According to HSE06, SrSnF4 (P4/nmm) has a calculated E_gap of 4.29 eV. According to r2SCAN, YRhGe2 (Immm) has a ħω_p (intraband, unscreened) of 3.26 eV, a lowest unscreened intraband plasma energy over electric-field directions of 1.93 eV, an energy of the lowest plasmon mode of 17.12 eV, a solar absorptance of an opaque sample of 49 %, a T_vis of a 10 nm film of 27 % and a hyperbolic bandwidth of 0.00 eV. According to r2SCAN+U, trirutile-type MnSb2O6 has a magnitude of m_s(Mn) with SOC of 4.18 μ_B. According to r2SCAN+SOC, holes in Li3IrH6 (Pnma) (remark: The holes are so heavy that they may hop rather than move in bands, which the calculation assumes) has a S (600 K, doping 1e+18 cm⁻³) of 859 μV K⁻¹, a S (600 K, doping 1e+19 cm⁻³) of 661 μV K⁻¹, a S (600 K, doping 1e+20 cm⁻³) of 462 μV K⁻¹ and a S (600 K, doping 1e+21 cm⁻³) of 262 μV K⁻¹. According to r2SCAN+rVV10, Ca2LaSb2 (P-3m1) has a distance between the nearest calcium and antimony atoms of 3.07 Å and a distance between the nearest lanthanum and antimony atoms of 3.38 Å. At the PBEsol level, Mg2CoZn2Cd (C2/m) shows a mean atomic volume of 16.1 Å^3/atom. According to r2SCAN+rVV10, GaO2H(100) (Pnma) on SiO2(10-11) (P3221), fit 2 has a shortest film–substrate distance of 1.66 Å. At the r2SCAN+U level, Ba2Ni3F10 (C2/m) shows a Néel transition temperature of 42 K, a magnetic transition temperature (MFA) of 104 K, a Curie–Weiss θ of -76 K, a magnon bandwidth W of 34 meV, a max. magnon speed of 5.2 km/s and a lowest magnon propagation speed of 3.3 km/s. According to r2SCAN+SOC, holes in Y3CuGeS7 (P63) has a (PF/τ)_max (300 K) of 6.8 ×10¹⁰ W/(m K² s), a (PF/τ)_max (600 K) of 9.8 ×10¹⁰ W/(m K² s) and a (PF/τ)_max (900 K) of 10 ×10¹⁰ W/(m K² s). At the r2SCAN level, K2UZrO6 (Fm-3m) shows a Pugh's ratio B/G of 1.84, a speed of longitudinal sound waves of 6.80 km/s, a v_t of 3.82 km/s, an average sound velocity of 4.25 km/s, a Debye temp. of 516 K and a minimum lattice contribution to the thermal conductivity of 1.3 W/m-K. According to r2SCAN+rVV10, La4GeBiTe2 (P2/m) has an average QTAIM atomic volume of La of 24.7 Å^3, an average QTAIM atomic volume of Ge of 39.1 Å^3, an average QTAIM atomic volume of Bi of 44.6 Å^3 and an average QTAIM atomic volume of Te of 44.1 Å^3. At the r2SCAN level, Y3MgCu3 (Cmcm) shows a maximum ρλ over the transport axes of 33.5 ×10⁻¹⁶ Ω m². According to rSCAN, ZnSiPBi (I212121) has a calculated E_gap of 0.22 eV. According to r2SCAN+rVV10, CuAlCl5 (C2/c) has a mean atomic volume of 24.3 Å^3/atom. According to PBEsol, BaCN2 (R-3m) (-1% biaxial strain in the (0001) plane) has a calculated direct band gap of 3.722 eV. According to r2SCAN, CuGeAs2 (I-42d) has a rigidity modulus of 20 GPa and a Young's modulus of 54 GPa. According to PBEsol, Sc6Ru3Pt2 (Immm) has a ΔE_f of -0.74 eV per atom. According to r2SCAN, La4Rh7Ga6 (Im-3m) has a DOS at the Fermi level of 0.50 per eV per atom. According to r2SCAN+rVV10, BaGaAlSe4 (P4/nbm) has an average Bader charge of Ba of 1.51 e, an average Bader charge of Ga of 1.12 e, an average Bader charge of Al of 2.22 e and an average Bader charge of Se of -1.21 e. According to r2SCAN, ZrOs (Pm-3m) has a scattering efficiency of the strongest Raman line of 0 ×10⁻⁹ per cm per sr and a combined scattering efficiency of all Raman-active modes of 0 ×10⁻⁹ per cm per sr. According to r2SCAN, Ni2CuZn (I4/mmm) has a reflectance (λ = 450 nm) of 52 %, a reflectance (λ = 550 nm) of 58 %, a reflectance (λ = 633 nm) of 60 % and a reflectance (λ = 650 nm) of 61 %. According to HSE06+SOC, CuGaTeSe (R3m) has an intrinsic carrier concentration at 300 K of 1.1e+20 cm^-3, an intrinsic carrier concentration at 600 K of 1.9e+20 cm^-3 and an intrinsic carrier concentration at 900 K of 3e+20 cm^-3. At the r2SCAN+rVV10 level, La4RhSe3 (Cmmm) shows an average Bader charge of La of 1.54 e, an average Bader charge of Rh of -1.88 e and an average Bader charge of Se of -1.43 e. According to r2SCAN, YAlH6 (R-3m) has a band gap E_g neglecting spin-orbit coupling (r2SCAN) of 2.57 eV.